First-principles data

TbB2C2 [P4/mbm]
functional: DFT-r2SCAN
E_above_hull: 0.0 meV atom⁻¹
DOS at the Fermi level: 0.18 per eV per atom
Sommerfeld constant without mass enhancement: 2.10 mJ/(mol K²)
ρ_calc: 6.62 g/cc